{"compound": "GdNi4In", "space_group": "F-43m", "method": "SevenNet-0 (machine-learned potential)", "unit cell volume (24 atoms) [Å³]": 352.9}
{"compound": "orthorhombic LaInO3", "method": "HSEsol", "conventional cell volume (Z = 4) [Å³]": 273.0}
{"compound": "K2Na2TeO5", "space_group": "C2", "method": "r²SCAN+rVV10", "unit cell volume (Z = 2) [Å³]": 314.4}
{"compound": "AgAl3", "space_group": "P4/nmm", "method": "EAM (force field)", "cell volume V [Å³]": 133.1, "number of formula units Z": 2}
{"compound": "CdMgSSe", "space_group": "R3m", "method": "GGA-PBEsol", "unit cell volume (hexagonal axes) [Å³]": 304.1, "number of atoms in the cell": 12, "volume per atom [Å³]": 25.34}
{"compound": "Mn3Fe4Co", "space_group": "C2/m", "method": "MEAM (force field)", "cell volume [Å³]": 188.7, "number of atoms in the cell": 16, "volume per atom [Å³]": 11.80}
{"compound": "CsGaO2", "space_group": "I-42d", "method": "r²SCAN+rVV10", "unit cell volume (Z = 4) [Å³]": 280.0}
{"compound": "PbSn3S4", "space_group": "R-3m", "method": "GGA-PBE", "volume of the unit cell (hexagonal axes) [Å³]": 612.9, "number of formula units Z": 3}
{"compound": "Cs2Se", "space_group": "Fdd2", "method": "GGA-PBEsol", "cell volume [Å³]": 1103, "number of atoms in the cell": 24}
{"compound": "Cu2InAlO4", "space_group": "C2/m", "method": "MACE-MPA-0+D3(BJ) (machine-learned potential)", "unit cell volume (16 atoms) [Å³]": 192.4}
{"compound": "LaCuSnS3", "space_group": "Cmcm", "method": "r²SCAN", "unit cell volume (24 atoms) [Å³]": 539.8}
{"compound": "Fe4PtNi", "space_group": "P6/mmm", "method": "GGA-PBEsol", "conventional cell volume (6 atoms) [Å³]": 68.57, "volume per atom [Å³]": 11.43}
{"compound": "RbMgAs", "space_group": "P4/nmm", "method": "r²SCAN", "volume of the unit cell [Å³]": 172.0, "number of formula units Z": 2}
{"compound": "melilite-type Y2Be2GeO7", "method": "r²SCAN", "unit cell volume [Å³]": 261.6, "number of formula units Z": 2, "volume per atom [Å³]": 10.90}
{"compound": "Ag2TiF8", "space_group": "P-3m1", "method": "r²SCAN", "conventional cell volume (Z = 1) [Å³]": 153.1}
{"compound": "Cs2O", "space_group": "Fm-3m", "method": "r²SCAN+rVV10", "unit-cell volume (12 atoms) [Å³]": 359.4, "volume per atom [Å³]": 29.95}
{"compound": "InSn3Bi", "space_group": "Pnma", "method": "r²SCAN+rVV10", "conventional cell volume (20 atoms) [Å³]": 576.6, "volume per atom [Å³]": 28.83}
{"compound": "Zn2SiSb2I2", "space_group": "P-4m2", "method": "r²SCAN+D4", "unit cell volume [Å³]": 220.6, "number of formula units Z": 1, "volume per atom [Å³]": 31.52}
{"compound": "TbScAgGa3", "space_group": "P3m1", "method": "r²SCAN", "volume of the unit cell [Å³]": 117.7, "number of formula units Z": 1, "volume per atom [Å³]": 19.61}
{"compound": "Mo2RhNi8", "space_group": "C2/m", "method": "MACE-MPA-0 (machine-learned potential)", "cell volume (Z = 2) [Å³]": 265.0}
{"compound": "GaCdBi2", "space_group": "Fm-3m", "method": "SevenNet-l3i5 (machine-learned potential)", "volume of the unit cell (16 atoms) [Å³]": 431.8}
{"compound": "Ag2InSb", "space_group": "Pmma", "method": "MACE-MPA-0 (machine-learned potential)", "unit cell volume [Å³]": 194.9, "number of atoms in the cell": 8}
{"compound": "PtCu3Al4", "space_group": "Im-3m", "method": "LDA", "volume of the conventional unit cell (Z = 2) [Å³]": 206.1, "volume per atom [Å³]": 12.88}
{"compound": "Sc2ReO5", "space_group": "P4/n", "method": "GGA-PBEsol", "unit cell volume (Z = 4) [Å³]": 347.8, "volume per atom [Å³]": 10.87}